Calculated properties

Formula  Space group  Method  Remark  Result
triclinic Cs2GeO2  P-1  r2SCAN+rVV10  -  closest Ge–O contact distance 1.78 Å; closest Cs–O contact distance 2.92 Å
weberite-type La3NbO7  Pnma  r²SCAN  -  closest Nb–O contact distance 1.93 Å; closest La–O contact distance 2.36 Å
orthorhombic HoRuB4  Pbam  r²SCAN  -  Vzz at the Ru nucleus 5.22 ×10²¹ V/m²; quadrupole asymmetry parameter for ruthenium 0.47; magnitude of the Ru quadrupole coupling constant 58.0 MHz; position of the highest-frequency peak in the ruthenium NQR spectrum 16.7 MHz
Cd0.3125Mg0.6875S/Ge on GaAs(110)  -  HSE06+SOC  this method failed a lab check: barrier for electrons  ΔEc (Ge relative to Cd0.3125Mg0.6875S) -0.119 eV
orthorhombic Sc3BC3  Cmcm  r²SCAN  -  Sc 3d PDOS at EF (states/eV/Sc atom) 0.24; B 2p PDOS at EF (states/eV/B atom) 0.093; C 2p PDOS at EF (states/eV/C atom) 0.10
rhombohedral K3Ce3SnSe8  R-3m  r2SCAN+rVV10  -  K 3p PDOS per atom integrated over occupied states 6.0; occupied K 3p band center relative to the Fermi level -13.99 eV; Ce 5d PDOS per atom integrated over occupied states 1.8; Sn 5s PDOS per atom integrated over occupied states 1.4
La2ScCu3Ge4  P-4m2  r²SCAN  -  imaginary part of the interband dielectric function at 0.5 eV 33; imaginary part of the interband dielectric function at 0.75 eV 30; imaginary part of the interband dielectric function at 1 eV 20; imaginary part of the interband dielectric function at 1.25 eV 21; imaginary part of the interband dielectric function at 1.5 eV 22; imaginary part of the interband dielectric function at 2 eV 20
orthorhombic ScAg3  Pmmn  r²SCAN  -  ρ (I ∥ a) at 300 K 12 μΩ·cm; ρ (I ∥ b) at 300 K 9.8 μΩ·cm; electrical resistivity along the c axis at 300 K 18 μΩ·cm